BEEF-vdW predicts that NiOBr [Pmmn] (constrained to the TiOBr lattice) has a density of electronic states g(E) within roughly 0.2 eV on either side of the Fermi level of 0.646 states/eV per atom, a spin polarisation in the vicinity of the Fermi level of 48.60 % and a largest local spin magnetic moment μ_spin of 0.724 μB.
r²SCAN+rVV10 gives Pa2Cs2Se5 [Cmce] a number of 5p electrons per cesium atom in filled states of 6.0, an occupied Cs 5p band center relative to the valence band maximum of -9.56 eV, a number of 6d electrons per protactinium atom in filled states of 2.5, a number of 5f electrons per protactinium atom in filled states of 1.7, an occupied Pa 5f band center relative to the valence band maximum of -1.38 eV and a number of 4p electrons per selenium atom in filled states of 4.6.
r2SCAN gives InPdBa [P213] a size of the Pd NMR quadrupolar coupling CQ of 153 MHz, a highest pure quadrupole resonance frequency of palladium of 46.0 MHz, an In-site Vzz of 16.2 ×10²¹ V/m², an In quadrupolar asymmetry parameter ηQ of 0.00, a size of the In NMR quadrupolar coupling CQ of 303 MHz and a highest pure quadrupole resonance frequency of indium of 50.5 MHz.
r²SCAN+rVV10 gives Ag2TeSe4 [Pbam] an unscreened Drude plasma frequency ħω_p of 2.93 eV, a minimum principal-axis bare plasma energy ħω_p,min of 1.42 eV, a lowest-energy plasmon of 16.29 eV, a solar absorptance αs (opaque) of 48 %, a luminous transmittance of a 10 nm thick film of 37 % and a spectral extent of optical hyperbolicity of 0.00 eV.
r²SCAN with HSE06 band edges predicts that a Ge-on-N antisite in Sr7GeN6 [Pbcn] (Wyckoff 8d, x = 0.04, y = 0.4, z = 0.36) (remark: further charges may be stable) has a ZPL (h⁺ capture at q = -1) of 1.50 eV, a reorganisation energy λ for hole capture by a centre of charge -1 of 0.36 eV, an average vibrational quantum for hole capture by a center of charge -1 of 45 meV, a Huang–Rhys factor S (lower bound, hole capture, q = -1) of 8.1 and a free-to-bound emission peak (radiative hole capture, initial q = -1) of 1.14 eV.
r2SCAN predicts that AgCuCo4Ti2 [P4/mmm] (10 GPa) (remark: doubtful) has a volume of 11.8 A^3/atom.
HSE06 gives FrAg2CuSe2 [C2/m] a calculated energy gap of 2.61 eV.
r2SCAN predicts that Fr2HgF6 [Fm-3m] has a nearest-neighbour bond length d(Hg–F) of 2.08 Å and a nearest-neighbour bond length d(Fr–F) of 3.31 Å.